Calculated properties

1. N5TiZr4 (I4/m, #87): the RPA on formation and cohesion (on r²SCAN's orbitals) (remark: from hcp Zr and hcp Ti) formation energy by the RPA -1.80 eV per atom
2. MgTiV(PO4)3 (Cc): r²SCAN+U shifted to the HSE06 gap calculated onset above band gap 0.10 eV, onset of direct absorption at 10 per μm 3.00 eV, direct absorption at 589 nm 0.00 per μm, efficiency of an ideal solar cell 0.5 μm thick by direct absorption 6.9 %
3. amorphous Si0.91Zr0.09O0.8N0.8: r²SCAN+rVV10 (remark: a learned potential made the glass) density 2.95 g/cm³
4. GeO8Si2Zn2 (C2/m, #12), substitutional antimony impurity at the silicon site, with 16.7% antimony: RS-DDH calculated gap between filled and empty levels 2.355 eV, net spin moment of the cell 1 μB, largest spin moment on one atom 0.218 μB